DFT results

disilicon dinitride oxide in Cmc2_1 by r2SCAN meta-GGA (remark: signs depend on the cell's orientation) => Pockels coefficient (r23) -0.54 pm/V, Pockels coefficient (r51) -0.15 pm/V, Pockels coefficient (r13) -0.08 pm/V
Fr2IBr in R-3m by r2SCAN+rVV10 => energy above hull 58 meV/atom, density 4.96 g/cm³, formation energy with spin-orbit coupling -1.805 eV/atom
TcBa2KO6 in P2_1/c by r2SCAN meta-GGA => energy above hull 4 meV/atom, cohesive energy 5.10 eV/atom, density 5.21 g/cm³
Te4S2O13 in Pm by r2SCAN+D4 => exfoliation energy 30.8 meV/Å², exfoliation energy without the dispersion term 18.1 meV/Å²